DFT results

Task: estimate the r2SCAN+rVV10 result for Th(BH4)4 (space group I-42m, no. 121).
Answer: magnetic moment 0.00 Bohr magnetons per atom

Q: What does r2SCAN give for Ag2Al (space group Cmcm, no. 63)?
A: The density is 8.18 g/cm^3, the signed distance to the hull of all other phases (positive above) is 7 meV atom⁻¹, the cohesive energy is 3.16 eV atom⁻¹ and the total density of states (TDOS) at EF is 0.26 per eV per atom.
Measurements on Ag2Al (Mg type (hP2), P63/mmc) find a density of 8.12 g/cm³.

Q: What does r2SCAN give for Ca3Ir4Al4 (space group I-43m)?
A: The electrical resistivity at 300 K is 56.4 micro-ohm cm.

Task: estimate the r2SCAN result for CaP4 (space group P21/c, no. 14).
Answer: density 2.35 g/cm^3, signed distance to the hull of all other phases (positive above) 12 meV atom⁻¹ and cohesive energy 3.72 eV atom⁻¹